Computed values

With SOGGA, we obtain for ordered Hf$_{0.75}$Zr$_{0.25}$ [Pmm2] a volume of the unit cell of 86.77 Å³ and a number of atoms in the cell of 4. Calculations on BaTl2S4 [Cccm] with hybrid DFT (HSE06) yield a cell volume of 822.6 Å³ and a number of formula units Z of 4. Calculations on CuPt$_2$Se$_4$ [Fd$\bar{3}$m] with r2SCAN+rVV10 yield a unit cell volume (56 atoms) of 1135 Å³. Calculations on double perovskite strontium aluminum niobate with DFT (PBEsol) yield a volume of the unit cell of 468.9 Å³ and a number of atoms in the cell of 40.